Q: What does r²SCAN shifted to the HSE06 gap give for HgHfGeO5 (C2/c)?
A: The long-wavelength index of refraction is 1.94, the electronic contribution to the dielectric constant is 3.75, the refractive index at a wavelength of 589 nm is 1.98, the birefringence Δn at long wavelengths is 0.152, the birefringence value (Δn) at λ = 589 nm is 0.166 and the V_d is 29.

Q: What does r²SCAN shifted to the HSE06 gap give for EuFeOSe (Cmc2_1)?
A: The long-wavelength index of refraction is 2.70, the electronic contribution to the dielectric constant is 7.30, the refractive index at a wavelength of 589 nm is 3.63, the birefringence Δn at long wavelengths is 0.286, the birefringence value (Δn) at λ = 589 nm is 0.517 and the absorption threshold for vertical transitions at α = 1 μm⁻¹ is 1.78 eV.

Task: estimate the r²SCAN+rVV10 shifted to the HSE06 gap result for MgCdSe2 (Pmc2_1).
Answer: long-wavelength index of refraction 2.26, electronic contribution to the dielectric constant 5.11, refractive index at a wavelength of 589 nm 2.40, birefringence Δn at long wavelengths 0.013, birefringence value (Δn) at λ = 589 nm 0.013 and absorption threshold for vertical transitions at α = 1 μm⁻¹ 2.62 eV

Task: estimate the r²SCAN+rVV10 shifted to the HSE06 gap result for Ba4Co2S4I5 (I4/m).
Answer: long-wavelength index of refraction 2.19, electronic contribution to the dielectric constant 4.80, refractive index at a wavelength of 589 nm 2.37, birefringence Δn at long wavelengths 0.111, birefringence value (Δn) at λ = 589 nm 0.161 and absorption threshold for vertical transitions at α = 1 μm⁻¹ 2.33 eV

Task: estimate the r²SCAN shifted to the HSE06 gap result for orthorhombic Pr2SiO4Te.
Answer: long-wavelength index of refraction 2.35, electronic contribution to the dielectric constant 5.54, refractive index at a wavelength of 589 nm 2.49, birefringence Δn at long wavelengths 0.043, birefringence value (Δn) at λ = 589 nm 0.058 and V_d 12

Task: estimate the r²SCAN shifted to the HSE06 gap result for Cd3Zn3(BO3)4 (R3).
Answer: long-wavelength index of refraction 1.76, electronic contribution to the dielectric constant 3.11, refractive index at a wavelength of 589 nm 1.79, birefringence Δn at long wavelengths 0.095, birefringence value (Δn) at λ = 589 nm 0.102 and V_d 45

Q: What does r²SCAN+rVV10 shifted to the HSE06 gap give for AuInI4 (I-4)?
A: The long-wavelength index of refraction is 2.28, the electronic contribution to the dielectric constant is 5.19, the refractive index at a wavelength of 589 nm is 2.48, the birefringence Δn at long wavelengths is 0.004, the birefringence value (Δn) at λ = 589 nm is 0.016 and the absorption threshold for vertical transitions at α = 1 μm⁻¹ is 2.41 eV.

Task: estimate the r²SCAN shifted to the HSE06 gap + SOC result for Cs4AtCl3 (Cmmm).
Answer: long-wavelength index of refraction 1.65, electronic contribution to the dielectric constant 2.73, refractive index at a wavelength of 589 nm 1.68, birefringence Δn at long wavelengths 0.005, birefringence value (Δn) at λ = 589 nm 0.006 and V_d 29